Simulation summary

Q: What does r2SCAN+rVV10 give for bcc elemental bismuth?
A: The plasma frequency is 10.57 eV, the rms Fermi velocity is 14.5 ×10⁵ m/s and the resistivity times mean free path is 6.44 ×10⁻¹⁶ Ω m².

Task: estimate the r²SCAN result for Sr$_{2}$Pt$_{2}$In in Immm, #71.
Answer: plasma frequency 3.92 eV, rms Fermi velocity 5.30 ×10⁵ m/s, resistivity times mean free path 19.1 ×10⁻¹⁶ Ω m², lowest plasma frequency 2.57 eV, highest plasma frequency 5.36 eV and resistivity times mean free path along best axis 12.1 ×10⁻¹⁶ Ω m²